Simulation summary

Crystal, Symmetry, Method, Result
NiV₅, Cmmm, HSE06, cell volume V (12 atoms) 150.4 Å³; volume per atom 12.53 Å³
AlLuGeO₅, Pbam, r2SCAN, volume of the unit cell 330.6 Å³; number of atoms in the cell 32; volume per atom 10.33 Å³